Computed values

Formula	Symmetry	Theory	Remark	Result
NiIr7	Fm-3m	optB86b-vdW	-	cell volume V (32 atoms) 449.7 Å³
HgCs2Se2	Pbam	PBE0	-	cell volume (Z = 2) 427.0 Å³
Au2AgCsSe2	C2/m	optB88-vdW	doubtful: it relaxed to a cell whose proportions differ from the given one's by over 8%	cell volume 375.0 Å³; number of formula units Z 2
CdTbCsSe3	Cmcm	r²SCAN0	-	volume of the conventional unit cell (Z = 4) 769.4 Å³
NbTa2C3	P-3m1	PET-OMAD-S (machine-learned potential)	-	unit-cell volume (6 atoms) 65.84 Å³
InAuIrHf	F-43m	rSCAN	-	unit cell volume 289.3 Å³; number of formula units Z 4
CoNiNa2As2	P-4m2	PET-OMat-S (machine-learned potential)	-	unit cell volume 108.6 Å³; number of formula units Z 1
KAuTe	F-43m	r2SCAN meta-GGA	-	conventional cell volume (Z = 4) 354.6 Å³
BaIrGe	P4/nmm	HSE06 hybrid DFT	-	unit cell volume 174.5 Å³; number of formula units Z 2; volume per atom 29.08 Å³
α-GaF3	-	SCAN	-	cell volume (hexagonal axes, Z = 6) 272.9 Å³
Pd3Na2O4	Immm	r2SCAN meta-GGA	-	conventional cell volume 219.5 Å³; number of formula units Z 2
Bi3AlSe6	R3m	DFT-LDA	-	unit-cell volume (hexagonal axes) 764.8 Å³; number of formula units Z 3